tetragonal intermetallic Nb2Ni2In (P4/mbm) | DFT-PBEsol | conventional cell volume: 151.5 Å³ | number of formula units Z: 2 | volume per atom: 15.15 Å³
tetragonal KNaLaTaO5 (P4/nmm) | DFT (r2SCAN) | conventional cell volume (18 atoms): 278.1 Å³
rhombohedral Sc4BSe3 (R-3m) | DFT (r2SCAN) | conventional cell volume (hexagonal axes, Z = 3): 461.5 Å³
trigonal CdZn2Te3 (cadmium zinc telluride) (P31m) | DFT-PBEsol | conventional cell volume (Z = 2): 358.6 Å³ | volume per atom: 29.88 Å³
rhombohedral zinc metastannate (R32) | hybrid DFT (HSE06) | conventional cell volume (hexagonal axes): 341.2 Å³ | number of formula units Z: 6
rhombohedral Ge9Si5 (R3m) | DFT-PBE | conventional cell volume (hexagonal axes): 948.8 Å³ | number of atoms in the cell: 42
wurtzite magnesia | DFT-PBEsol | conventional cell volume: 47.44 Å³ | number of atoms in the cell: 4
CoNi3Si8 (P4/mmm) | DFT-PBEsol | conventional cell volume (12 atoms): 154.7 Å³
orthorhombic MgZn6O7 (magnesium zinc oxide) (Imm2) | DFT-PBE | conventional cell volume (Z = 2): 346.0 Å³
orthorhombic zinc metavanadate (Amm2) | MACE-MPA-0 (machine-learned potential) | conventional cell volume: 285.0 Å³ | number of formula units Z: 2
TaCoGe (P42/mmc) | DFT-PBEsol | conventional cell volume (Z = 2): 93.02 Å³
monoclinic AgCdGaSe3 (silver cadmium gallium selenide) (Cm) | PET-OMat-S (machine-learned potential) | conventional cell volume (12 atoms): 326.8 Å³